Crystal  Space group  Theory  Density of states at the Fermi energy [per eV per atom]
Ti3CuGa3  C2/m  DFT (r2SCAN)  0.52